First-principles data

Formula; Symmetry; System; Theory; Mean density of states in a window of roughly ±0.4 eV centred on EF [states/eV per atom]
V7Ti; R-3m, rhombohedral; neutral antisite vanadium on the titanium sublattice, 32-atom cell; SOGGA; 1.706
PdPt2Ta; Pmmn, orthorhombic; tungsten at the tantalum position, 1 in 8; HSE06 hybrid DFT; 0.340